Simulation summary

compound	space group	functional	r2SCAN high-frequency relative permittivity	expt.
B-type lutetium(III) oxide	-	r²SCAN	4.15	Lu2O3 (Ia-3): electronic permittivity 4
sodium yttrium sulfide	R-3m	r²SCAN	4.74	-